DFT results

r²SCAN+rVV10 run on In5Ge (Cmmm, orthorhombic) finished: unit-cell volume = 298.7 Å³, number of atoms in the cell = 12
PET-MAD-S 1.6+D3(BJ) (machine-learned potential) run on C6At6 (P21/c) finished: unit-cell volume (Z = 2) = 637.1 Å³
r2SCAN meta-GGA run on Ga6InN4As3 (R3m, rhombohedral) finished: unit-cell volume (hexagonal axes) = 693.8 Å³, number of formula units Z = 3
r²SCAN+U run on NaMn2FeO6 (C2/m) finished: unit-cell volume (Z = 2) = 245.4 Å³
r2SCAN meta-GGA run on Pt3Hg2O8 (R-3m, rhombohedral) finished: unit-cell volume (hexagonal axes) = 522.6 Å³, number of atoms in the cell = 39
DFT (PBEsol) run on Ru5W4Ti (P4/mmm, tetragonal) finished: unit-cell volume (Z = 1) = 144.8 Å³
DFT (PBEsol) run on CuKRb2Cs2Sb2 (R-3m, rhombohedral) finished: unit-cell volume (hexagonal axes, Z = 3) = 949.3 Å³
r2SCAN meta-GGA run on MnPtGa (P-6m2) finished: unit-cell volume (3 atoms) = 45.78 Å³
r2SCAN meta-GGA run on pyrite-type palladium disulfide finished: unit-cell volume = 208.1 Å³, number of formula units Z = 4, volume per atom = 17.34 Å³
r2SCAN meta-GGA run on BeCdSSe (Cm, monoclinic) finished: unit-cell volume (16 atoms) = 334.1 Å³
DFT (PBEsol) run on PdPtEu4 (C2/m, monoclinic) finished: unit-cell volume (Z = 2) = 384.6 Å³
PET-OMAD-S+D3(BJ) (machine-learned potential) run on barium zincate (Cmcm, orthorhombic) finished: unit-cell volume (16 atoms) = 237.5 Å³
PET-OMAD-S (machine-learned potential) run on Al2NP (Pmc21) finished: unit-cell volume = 117.8 Å³, number of atoms in the cell = 8
MACE-MPA-0 (machine-learned potential) run on AuNb3 (Pm-3n, cubic) finished: unit-cell volume (8 atoms) = 142.4 Å³, volume per atom = 17.80 Å³
r²SCAN+rVV10 run on Rh3WAs5 (C2/m, monoclinic) finished: unit-cell volume = 614.5 Å³, number of atoms in the cell = 36, volume per atom = 17.07 Å³
PET-OMat-S (machine-learned potential) run on Pt6FeMn (P4/mmm, tetragonal) finished: unit-cell volume (8 atoms) = 120.2 Å³, volume per atom = 15.02 Å³
PET-MAD-S 1.6 (machine-learned potential) run on YB (Cmcm, orthorhombic) finished: unit-cell volume = 145.1 Å³, number of formula units Z = 4, volume per atom = 18.14 Å³
SevenNet-l3i5 (machine-learned potential) run on Ba3GeO (Pm-3m, cubic) finished: unit-cell volume = 163.5 Å³, number of atoms in the cell = 5, volume per atom = 32.70 Å³
DFT (PBEsol) run on cubic CsO4Cl (F-43m) finished: unit-cell volume = 484.2 Å³, number of formula units Z = 4, volume per atom = 20.17 Å³
HSE06 hybrid DFT run on rock-salt CrN (Fm-3m) finished: unit-cell volume (Z = 4) = 72.98 Å³, volume per atom = 9.123 Å³
r2SCAN meta-GGA run on WMo2Ge6 (Fmmm) finished: unit-cell volume = 541.9 Å³, number of atoms in the cell = 36
DFT (PBEsol) run on CoMo5Ta6 (Immm, orthorhombic) finished: unit-cell volume = 382.2 Å³, number of atoms in the cell = 24
r2SCAN meta-GGA run on Nb15C8Sb (Cm, monoclinic) finished: unit-cell volume (Z = 2) = 684.5 Å³
r2SCAN meta-GGA run on Pt2Co9Fe (P3m1, trigonal) finished: unit-cell volume (Z = 1) = 142.3 Å³, volume per atom = 11.85 Å³